With r²SCAN, we obtain for NbTh₃N₆ (Cmc2₁) a cell volume V of 648.0 Å³ and a number of formula units Z of 4. With LDA, we obtain for PbBi2ZrO6 (R3) a cell volume V (hexagonal axes, Z = 3) of 452.4 Å³ and a volume per atom of 15.08 Å³. With SevenNet-l3i5 (machine-learned potential), we obtain for SiGe (C2/m) a cell volume V of 351.3 Å³ and a number of formula units Z of 8. With r²SCAN, we obtain for CrB-type NbB a cell volume V (Z = 4) of 91.33 Å³ and a volume per atom of 11.42 Å³. With r2SCAN+rVV10, we obtain for Ce₂NaRb₃S₆ (C2/m) a cell volume V of 674.2 Å³ and a number of atoms in the cell of 24. Calculations on karrooite (Ti₂MgO₅) (Cmcm) with PBEsol yield a cell volume V (Z = 4) of 361.6 Å³ and a volume per atom of 11.30 Å³. Calculations on Tl2VSCl5 (I4mm) with rMS-RPBEl yield a cell volume V (18 atoms) of 537.8 Å³. With r2SCAN-L, we obtain for Lu₂SiSe (R3̄m) a cell volume V (hexagonal axes) of 276.7 Å³, a number of formula units Z of 3 and a volume per atom of 23.06 Å³. With r²SCAN, we obtain for In₂MgBaGe (Imm2) a cell volume V (Z = 2) of 275.5 Å³. Calculations on WHf₂C₃ (I4/mmm) with optB88-vdW yield a cell volume V (Z = 2) of 140.4 Å³. Calculations on Tl2(OH)Cl (P21/m) with r2SCAN+rVV10 yield a cell volume V of 206.7 Å³, a number of formula units Z of 2 and a volume per atom of 20.67 Å³. Calculations on thortveitite-type Co₂P₂O₇ with r²SCAN yield a cell volume V of 237.3 Å³ and a number of atoms in the cell of 22.